Calculated properties

Task: estimate the r²SCAN+SOC result for C2H6N4S2 (2,5-dithiobiurea) in No. 15.
Answer: valence spin splitting 0.00 meV, valence spin splitting coefficient α 0.00 eV Å, conduction spin splitting 0.00 meV and conduction spin splitting coefficient α 0.00 eV Å

Q: What does r²SCAN+rVV10 give for C9H6CrO3 in P21/m?
A: The gap slope with pressure is -42.7 meV/GPa, the calculated gap slope with log volume is 0.53 eV, the calculated least direct gap slope with log volume is 0.52 eV and the hydrostatic bulk modulus is 12.4 GPa.

Task: estimate the r²SCAN+SOC result for positive charge carriers (holes) in HfPdBa2O6 in No. 225 (remark: The undoped crystal's own electrons and holes change the coefficient by 10 μV/K or more up to 10¹⁸ per cm³ at 900 K, and the second set's often at heavier doping and lower temperature too. Those values hang on the gap, and on giving electrons and holes the same relaxation time. r2SCAN usually makes a gap too narrow. HSE06 gives these bands a gap of 2.85 eV).
Answer: Seebeck coefficient at 900 K (doping 1e+18 per cm³) 707 μV/K, Seebeck coefficient at 900 K (doping 1e+19 per cm³) 679 μV/K, Seebeck coefficient at 900 K (doping 1e+20 per cm³) 482 μV/K and Seebeck coefficient at 900 K (doping 1e+21 per cm³) 285 μV/K

Task: estimate the r²SCAN+rVV10 result for InPb2KBr6 in No. 146.
Answer: energy above hull 60 meV/atom, cohesive energy 3.00 eV/atom, density 4.69 g/cm³ and formation energy with spin-orbit coupling -1.076 eV/atom

Task: estimate the r²SCAN+rVV10 result for I-42d MgGeP2(101) on I-42d MgGeAs2(101), fit 2.
Answer: shortest distance across 2.44 Å

Q: What does r²SCAN+SOC give for mobile electrons in As2S3 (diarsenic trisulfide) in No. 12 (remark: The undoped crystal's own electrons and holes change the coefficient by 10 μV/K or more up to 10¹⁸ per cm³ at 900 K, and the second set's often at heavier doping and lower temperature too. Those values hang on the gap, and on giving electrons and holes the same relaxation time. r2SCAN usually makes a gap too narrow)?
A: The highest power factor over relaxation time (300 K) is 19 ×10¹⁰ W/(m K² s), the highest power factor over relaxation time (600 K) is 39 ×10¹⁰ W/(m K² s) and the highest power factor over relaxation time (900 K) is 53 ×10¹⁰ W/(m K² s).

Q: What does r²SCAN+rVV10 give for La3N2Cl3 in No. 63?
A: The energy above hull is 39 meV/atom, the cohesive energy is 5.60 eV/atom and the density is 5.13 g/cm³.

Task: estimate the r2SCAN meta-GGA result for PtPSCl in Pc.
Answer: calculated least direct gap 2.67 eV

Task: estimate the r²SCAN+rVV10 result for amorphous 71GeO2·29Ta2O5 (remark: a learned potential made the glass; this method failed its lab check; its conductivities tend to be low).
Answer: Allen-Feldman thermal conductivity at 300 K 0.619 W/(m K) and thermal diffusivity at 300 K 0.291 mm²/s

Q: What does r²SCAN+rVV10 give for Mg4FrSb3 in No. 123?
A: The energy above hull is 0.0 meV/atom, the density is 4.43 g/cm³ and the formation energy with spin-orbit coupling is -0.621 eV/atom.

Q: What does HSE06 hybrid DFT give for SrO (strontia) in No. 194?
A: The calculated smallest direct gap is 3.932 eV.
Experiment gives SrO (NaCl structure, Fm-3m) a smallest direct gap of 5.79 eV (2 K, at X).

Q: What does r2SCAN meta-GGA give for Pd3Mg2Si in No. 166?
A: The states at the Fermi level is 0.18 per eV per atom.

Task: estimate the r2SCAN meta-GGA result for Pt3Pd in No. 139.
Answer: density 18.77 g/cm³, energy above competing phases -1 meV/atom and states at Fermi level 1.44 per eV per atom

Q: What does r2SCAN meta-GGA give for NpSc2MnO8 in No. 65?
A: The net magnetic moment is 0.0 μB/atom.

Task: estimate the r²SCAN+rVV10 result for Al-terminated Nb2AlC(0001) with a Cd(0001) overlayer.
Answer: work of separation 1.82 J/m², contact angle 0 degrees and spacing 2.47 Å

Task: estimate the r2SCAN meta-GGA result for Al6Ca10Ge9(11-20) in No. 166 (terminated by Ca over Ge, from the bulk band edges).
Answer: surface ionization energy 3.5 eV

Task: estimate the r2SCAN meta-GGA result for Al2FeZr3Hf3 in No. 189.
Answer: quadrupole coupling size (Al) 11.0 MHz and highest NQR line (Al) 3.31 MHz

Task: estimate the r²SCAN+rVV10 result for Bi2TeSeBr2 in No. 156.
Answer: formation energy -0.6 eV/atom

Q: What does r²SCAN+rVV10 with HSE06 band edges give for I incorporated on the Se sublattice in epsilon-gallium(II) selenide (2g site at (0, 0, 0.35), under growth conditions most favorable to the defect)?
A: The formation energy with Fermi level at valence band top (charge +1) is 0.50 eV, the formation energy with Fermi level at valence band top (charge 0) is 1.76 eV and the formation energy with Fermi level at valence band top (charge -1) is 3.08 eV.

Task: estimate the r2SCAN meta-GGA result for Sn4CuIrLa2 in No. 38.
Answer: states at Fermi level with spin-orbit coupling 0.37 per eV per atom

Q: What does r²SCAN+U give for AgCo2F6 in P-1?
A: The shear modulus is 22.7 GPa, the Young's modulus is 62.0 GPa, the Poisson ratio is 0.37, the density is 4.91 g/cm³, the hydrostatic bulk modulus is 69.8 GPa and the universal anisotropy index is 0.97.

Q: What does HSE06 hybrid DFT give for GaPd in No. 221?
A: The bulk modulus is 146 GPa.

Q: What does r²SCAN+U shifted to the HSE06 gap give for CaNi2O4 in I41/amd?
A: The refractive index at long wavelengths is 2.35, the electronic permittivity is 5.51, the refractive index at 589 nm is 2.61, the birefringence at long wavelengths is 0.298, the birefringence at 589 nm is 0.283 and the onset of direct absorption at 1 per μm is 2.41 eV.

Q: What does r2SCAN meta-GGA give for TiLi2Cs2O4 in No. 2?
A: The isochoric specific heat at 298 K is 0.456 J/(g K).

Q: What does r²SCAN+rVV10 give for phosphorene on HfS3?
A: The binding energy is 17.40 meV/Å², the spacing is 3.455 Å and the interface dipole is 0.096 eV.

Q: What does r2SCAN meta-GGA give for Ta5Ge3 in No. 140 (temperature: 300 K) (remark: metallic, and in good metals electrons carry most of the heat; the lattice part leaves out scattering by electrons, so may be too high)?
A: The electronic thermal conductivity by Wiedemann Franz at 300 K is 22 W/(m K), the lattice thermal conductivity is 9.2 W/(m K), the isotopically pure lattice thermal conductivity is 9.3 W/(m K), the lattice thermal conductivity in 100 nm grains is 5.2 W/(m K), the lattice thermal diffusivity is 3.9 mm²/s, the isochoric heat capacity is 2.36 MJ/(m³ K) and the heat capacity weighted anharmonic linewidth percent of frequency is 0.46.

Task: estimate the r2SCAN meta-GGA result for LiAcMgPt2 in I-4m2.
Answer: highest NQR line (Mg) 0.325 MHz

Task: estimate the r2SCAN meta-GGA result for Ce2N2Te in P-3m1.
Answer: formation energy -1.7 eV/atom

Q: What does r2SCAN meta-GGA give for Ga3Ni2Y in No. 63?
A: The field gradient Vzz (Y) is -4.52 ×10²¹ V/m², the field gradient's asymmetry (Y) is 0.12, the field gradient Vzz (Ni) is -1.43 ×10²¹ V/m², the field gradient's asymmetry (Ni) is 0.23, the quadrupole coupling size (Ni) is 5.59 MHz and the highest NQR line (Ni) is 2.82 MHz.

Task: estimate the r²SCAN+rVV10 result for amorphous Sb57Ga5Se38 (remark: a learned potential made the glass).
Answer: harmonic heat capacity (500 K) 0.240 J/(g K) and harmonic heat capacity (600 K) 0.240 J/(g K)

Task: estimate the evGW@r²SCAN result for ordered MoS0.5SeTe0.5 in No. 156 ((0001) in-plane biaxial strain of +1%).
Answer: calculated smallest direct gap 1.051 eV

Task: estimate the r²SCAN shifted to the HSE06 gap result for CrBaCsH6 in No. 156.
Answer: refractive index at 589 nm (across c) 1.93 and refractive index at 589 nm (along c) 1.85